Computed values

NiSeO4 (Cmcm) by PBEsol+U (remark: not the ground state) => net magnetic moment 2.00 μB/formula unit
monoclinic Cu₂CdSnTeSe₃ (Cm, monoclinic) by r²SCAN => net moment per formula unit 0.00 μB
Sc5Mo2 (I4/mmm) by r²SCAN => total magnetic moment 0.00 μB per formula unit
rhombohedral GdY (R3̄m, rhombohedral) by r²SCAN (remark: not the ground state) => net moment per formula unit 8.86 μB
tetragonal Sr₂YRuO₆ (P4/mmm, tetragonal) by r²SCAN (remark: doubtful; another spin order may be lower) => magnetic moment 2.93 μB per formula unit
tetragonal LaHg₂Si₂ (I4/mmm, tetragonal) by r²SCAN => net magnetic moment 0.00 μB per formula unit
orthorhombic Bi₂PaMoO₈ (Cmmm, orthorhombic) by r²SCAN => total magnetic moment 0.00 μB/formula unit
orthorhombic perovskite CaVO₃ by r²SCAN => magnetic moment 1.0 μB per formula unit
monoclinic Ca₃PbSn₄O₁₂ (Pm, monoclinic) by r²SCAN => magnetic moment 0.00 μB per formula unit
tetragonal TbNiSb₂ (P4/nmm, tetragonal) by r²SCAN (remark: 4f moments left out) => total magnetic moment per formula unit 0.00 μB
monoclinic Cd₅Mn₃I₁₆ (C2, monoclinic) by r²SCAN+rVV10 => magnetic moment 0.00 μB per formula unit
tetragonal Ce₂MgSi₂ (P4/mbm, tetragonal) by r²SCAN => magnetic moment 0.98 μB per formula unit
cubic Co₁₀GaB₃ (Fm3̄m, cubic) by r²SCAN => magnetic moment per formula unit 12.67 μB
tetragonal LiCoF₄ (I4₁/amd, tetragonal) by r²SCAN (remark: another spin order may be lower) => magnetic moment 4.00 μB/formula unit
La3Ni5SiO14 (P3) by PBE+U (remark: another spin order may be lower) => total magnetic moment 6.99 μB per formula unit
tetragonal TaMnPd₆ (P4/mmm, tetragonal) by rVV10 => magnetic moment 4.51 μB per formula unit